Computed values

- LiZn(CO₃)(OH) (space group No. 31), O interstitial: r²SCAN with HSE06 band edges number of unpaired electrons in the +1 charge state 1, number of unpaired electrons in the 0 charge state 0.00, number of unpaired electrons in the -1 charge state 1, number of unpaired electrons in the -2 charge state 0.00
- ICl3 (space group P21/c), Se on Cl's site, site 4e at 0.29 0.08 0.32: r²SCAN+rVV10 with HSE06 band edges number of unpaired electrons in the +1 charge state 0.00, number of unpaired electrons in the 0 charge state 1, number of unpaired electrons in the -1 charge state 0.00